Computed values

crystal & space group & system & theory & remark & result \\
\hline
Zn3SeTe2 & C2/m & - & r2SCAN & - & N(E) within ~0.4 eV of E_F 0.249 states/eV per atom \\
VMoO5 & #129 & - & r²SCAN+U & - & bulk modulus B_0 49 GPa \\
PbFCl & #59 & selenium on the fluorine site (Se_{F}), doped at 1 in 8, biaxially strained by -2% in the (100) plane & PBE & doubtful: it includes the strain energy of another functional's geometry & energy of substitution 5.86 eV \\
CsBi & P41 & - & PBE & - & D_calc 4.61 g/cm³; signed distance to the hull of all other phases (positive above) 41 meV per atom; crystal binding energy relative to isolated atoms 1.98 eV/atom \\